[r²SCAN+rVV10] film of RuAl (110) on zinc blende-type SiC (110) (remark: this method failed its lab check): W_sep = 3.79 J/m², work of adhesion (capped at twice the metal surface energy) = 3.79 J/m², wetting angle θ = 66 degrees
[r²SCAN] KMoO₃(OH) [P2₁/c, no. 14]: heat of formation = -1.94 eV per atom